Task: estimate the MACE-MPA-0 (machine-learned potential) result for a neutral S monovacancy (VS) in Mg4STe3 (space group Pmm2, orthorhombic) (32-atom host supercell, chemical potentials taken from the elemental phases).
Answer: formation energy 4.33 eV